DFT results

Compound & Space group & Functional & Remark & Result \\
\hline
Cs5TlTe2S & Amm2 & optB86b-vdW & - & cell volume 792.0 Å³; number of formula units Z 2 \\
ZnGaF3 & R-3c, no. 167 & DFT-r2SCAN & - & cell volume (hexagonal axes, Z = 6) 397.2 Å³ \\
Rb3Ce2InSe6 & C2/m, no. 12 & r2SCAN+rVV10 & - & cell volume (24 atoms) 756.5 Å³; volume per atom 31.52 Å³ \\
TiSiS & P4/nmm, no. 129 & DFT-r2SCAN & - & cell volume 89.28 Å³; number of formula units Z 2; volume per atom 14.88 Å³ \\
BaLi2Ga & R-3m, no. 166 & optB86b-vdW & - & cell volume (hexagonal axes, Z = 3) 315.5 Å³; volume per atom 26.30 Å³ \\
La6N4SeS & C2/m, no. 12 & DFT (LDA) & - & cell volume 487.5 Å³; number of atoms in the cell 24 \\
LiPd3H2 & Pmm2, no. 25 & DFT-r2SCAN & - & cell volume 62.76 Å³; number of formula units Z 1 \\
K2MgGeSeS3 & Cm, no. 8 & r2SCAN+rVV10 & - & cell volume 386.5 Å³; number of formula units Z 2 \\
CoPdNiSi6 & P3m1, no. 156 & DFT-PBEsol & - & cell volume 122.9 Å³; number of atoms in the cell 9 \\
NdAlH6 & R-3m, no. 166 & DFT-PBEsol & not the ground state & cell volume (hexagonal axes) 205.8 Å³; number of atoms in the cell 24; volume per atom 8.575 Å³ \\
Zn5SSe2Te2 & Cm, no. 8 & DFT-r2SCAN & - & cell volume 484.9 Å³; number of formula units Z 2; volume per atom 24.25 Å³ \\
BaAs3 & C2/m, no. 12 & DFT-r2SCAN & - & cell volume (16 atoms) 448.9 Å³ \\
rock-salt PbSe & Fm-3m & LAK & - & cell volume 250.6 Å³; number of formula units Z 4 \\
ZrTiSi2 & Cmmm, no. 65 & LAK & - & cell volume 133.7 Å³; number of atoms in the cell 8 \\
CaPb3 & Pm-3m, no. 221 & DFT-PBE & - & cell volume 122.2 Å³; number of atoms in the cell 4 \\
AuHg3 & Pm-3m, no. 221 & rSCAN & - & cell volume (Z = 1) 87.64 Å³ \\
GdAg4Ir3(SO4)8 & C2/m, no. 12 & DFT-r2SCAN & - & cell volume (Z = 2) 1254 Å³; volume per atom 13.06 Å³ \\
Nb2O5 & C2, no. 5 & r2SCAN+rVV10 & - & cell volume (Z = 2) 154.0 Å³ \\
Ga4SnSe7 & Pc & DFT-PBEsol & - & cell volume (24 atoms) 628.3 Å³ \\
HfNi3 & R-3m, no. 166 & r2SCAN+rVV10 & - & cell volume (hexagonal axes, 36 atoms) 448.0 Å³ \\
ZnCd2Se3 & P3m1, no. 156 & DFT-r2SCAN & - & cell volume (Z = 2) 320.9 Å³ \\
GaAl4As5 & Imm2, no. 44 & DFT (LDA) & - & cell volume (20 atoms) 446.1 Å³ \\
CsIn4SbAs & I-4m2, no. 119 & DFT-r2SCAN & - & cell volume 504.6 Å³; number of atoms in the cell 14; volume per atom 36.04 Å³ \\
In5N4Sb & R3m & MACE-MPA-0 (machine-learned potential) & - & cell volume (hexagonal axes) 613.0 Å³; number of formula units Z 3 \\